Calculated properties

Ba3NiPuO6 (space group R-3c) | r²SCAN (remark: the magnetic order is undecided) | net magnetic moment: 6.00 μB per formula unit
BaNb2Co2As4 (space group P-6m2) | r²SCAN | net magnetic moment: 0.00 μB per formula unit
CaThGe3 (space group Cmcm) | r²SCAN | net magnetic moment: 0.00 μB per formula unit
ZrFe2Ga (space group Fm-3m) | HSE06 | net magnetic moment: 5.19 μB per formula unit
cubic V4GaS8 | r²SCAN | net magnetic moment: 4.99 μB per formula unit
VIn3O4Cl4 (space group Fmm2) | rev-vdW-DF2+U (remark: another spin order may be lower) | net magnetic moment: 2.00 μB per formula unit
PbVO3 (space group P2_1/m) | r²SCAN (remark: other calculations of this phase find no net moment) | net magnetic moment: 1.0 μB per formula unit
Ag3Zn4Ga (space group P-6m2) | r²SCAN | net magnetic moment: 0.00 μB per formula unit
CaNiO3 (space group I4/mcm) | HSE06 | net magnetic moment: 0.00 μB per formula unit
CsVI3 (space group P6_3/mmc) | B3LYP (remark: not the ground state) | net magnetic moment: 3.0 μB per formula unit
CrGe4 (space group Im-3m) | GGA-PBEsol (remark: other calculations of this phase find no net moment) | net magnetic moment: 1.57 μB per formula unit
SbVTe4 (space group P-6m2) | PBE+D3(BJ) (remark: another spin order may be lower) | net magnetic moment: 0.92 μB per formula unit
V4O7 (space group P-1) | r2SCAN+D3 | net magnetic moment: 6.00 μB per formula unit
Fe3S4 (space group Aem2) | r2SCAN+rVV10 | net magnetic moment: 0.00 μB per formula unit
Fe5CoNi4 (space group P4/m) | HISS (remark: doubtful: the cells may be in different spin or electronic states, so their differences needn't come from the stated change) | net magnetic moment: 20.42 μB per formula unit
MnCo2In (space group Fm-3m) | LDA (remark: other calculations of this phase find no net moment) | net magnetic moment: 4.14 μB per formula unit